Simulation summary

Formula	Symmetry	System	Theory	Remark	Result
orthorhombic strontium calcium phosphide Sr$_2$CaP$_4$	Fdd2	-	r²SCAN+rVV10 and r²SCAN	-	strongest Raman line 350 cm-1; strongest Raman line percent of area 18; strongest Raman line efficiency 2500 ×10⁻⁹ per cm per sr; total Raman efficiency 14000 ×10⁻⁹ per cm per sr; mean electronic permittivity 8.52
picotpaulite (Fe$_2$S$_3$Tl)	-	-	v2-sregTM	-	density of states within about 0.4 eV of the Fermi level 0.592 states/eV per atom
CoMnWO6	P-31c	-	r²SCAN+U	-	electrons per atom (filled shells, O 2p) 4.9; band centre from the valence band top (filled shells, O 2p) -3.33 eV
orthorhombic hafnium titanium nitride HfTiN	Cmmm	(100) face	the study of adsorption in HSE06+D4 (starting from r²SCAN's structures)	-	adsorption energy of H by HSE06+D4 -1.26 eV; adsorption energy of Cl by HSE06+D4 -3.45 eV; adsorption energy of H less that of Cl by HSE06+D4 2.19 eV
Na2Ge2Se5	Pna21	-	DD-RSH-CAM with spin-orbit coupling	-	computed band gap 2.97 eV
orthorhombic niobium phosphide Nb$_5$P$_3$	Pnma	-	DFT-r2SCAN	-	states at the Fermi level 0.52 per eV per atom
monoclinic V$_2$Co$_4$Ni$_3$ intermetallic	C2/m	-	DFT-r2SCAN	-	magnetisation 0.62 T; spin polarisation at Fermi level -49 %
tetragonal copper gallium chloride CuGaCl$_4$	I$\bar{4}$	-	DFT-PBEsol	-	lattice constant a 5.438 Å; lattice constant c 10.09 Å; density 3.062 g/cm³; mean distance to the nearest neighbour 2.232 Å
monoclinic Cu$_2$MgS$_3$SeSi	Cm	zinc at the copper position	DFT-HSE06	further charges may be stable	transition level above valence band (+1/-1) 2.51 eV; transition level below conduction band (+1/-1) 0.17 eV
monoclinic calcium yttrium copper telluride CaYCuTe$_3$	P2$_1$/m	holes	HSE06 + SOC	-	Seebeck coefficient at 300 K (doping 1e+18 per cm³) 446 μV/K; Seebeck coefficient at 300 K (doping 1e+19 per cm³) 256 μV/K; Seebeck coefficient at 300 K (doping 1e+20 per cm³) 114 μV/K; Seebeck coefficient at 300 K (doping 1e+21 per cm³) 25 μV/K
hexagonal Ge$_3$Ir$_6$LaSi	P$\bar{6}$m2	-	DFT-r2SCAN	-	elastic constant (C11) 384 GPa; elastic constant (C12) 158 GPa; elastic constant (C13) 164 GPa; elastic constant (C33) 352 GPa; elastic constant (C44) 104 GPa
orthorhombic YMg$_2$Sn$_2$ intermetallic	Cmcm	-	DFT-r2SCAN	-	computed band gap with spin-orbit coupling 0.00 eV
feldspar-type Ga$_2$O$_8$Si$_2$Sr	-	-	r²SCAN + SOC	-	valence spin splitting 0.00 meV; valence spin splitting coefficient α 0.00 eV Å; conduction spin splitting 0.00 meV; conduction spin splitting coefficient α 0.00 eV Å
CdSnP$_2$(100) [I$\bar{4}$2d]/MgSiAs$_2$(001) [I$\bar{4}$2d] interface	-	-	r²SCAN+rVV10 with HSE06 band edges	not checked against measurements	valence offset (film less substrate) 0.00 eV; conduction offset (film less substrate) -0.56 eV
tetragonal Y$_5$Pd$_2$Sn intermetallic	I4/mcm	-	DFT-r2SCAN	-	width of hyperbolic range 0.00 eV; mean interband ε2 from 800 to 2500 nm 36
orthorhombic Cu$_3$Ag$_2$In$_8$ intermetallic	Cmmm	-	DFT-r2SCAN	-	permittivity at 633 nm (ε1) -30; permittivity at 633 nm (ε2) 24
orthorhombic calcium palladium phosphide CaPd$_5$P$_2$	Immm	-	DFT-r2SCAN	-	plasma frequency 3.25 eV; rms Fermi velocity 3.23 ×10⁵ m/s; resistivity times mean free path 17.0 ×10⁻¹⁶ Ω m²; lowest plasma frequency 2.80 eV; highest plasma frequency 3.91 eV; resistivity times mean free path along best axis 12.5 ×10⁻¹⁶ Ω m²
rhombohedral tantalum tungsten nitride TaW$_2$N$_3$	R32	-	PET-OMAD-S (machine-learned potential)	without LO-TO splitting	top optical phonon 525 cm-1
thortveitite-type O$_7$P$_2$Zn$_2$	-	carbon at the oxygen position, site 2c at 0 0 0.5	r²SCAN with HSE06 band edges	-	transition level below conduction band (+2/+1) 4.82 eV; transition level above valence band (-1/-2) 3.38 eV; transition level below conduction band (-1/-2) 2.56 eV
Zn3WN4	Pmn21	N on W's site, in equilibrium with the phases into which the crystal would decompose	r²SCAN with HSE06 band edges	-	formation energy with Fermi level in mid gap 8.70 eV
cubic strontium titanium oxide Sr$_6$TiO$_8$	Fm$\bar{3}$m	-	DFT-r2SCAN	-	bulk over shear modulus 1.60; longitudinal sound speed 6.22 km/s; transverse sound speed 3.64 km/s; mean sound speed 4.03 km/s; Debye temperature 469 K; minimum lattice thermal conductivity 1.1 W/(m K)
In4Al3Sb7	R3m	R3m order with 14% unlike pairs	DFT-r2SCAN	-	energy of formation -0.23 eV/atom
trigonal C$_4$MoSiW$_2$	P3m1	-	DFT-HSE06	-	density of states within about 0.4 eV of the Fermi level 0.371 states/eV per atom
trigonal HfZr$_2$Rh$_3$ intermetallic	P$\bar{3}$m1	-	DFT-r2SCAN	-	energy of formation -0.82 eV/atom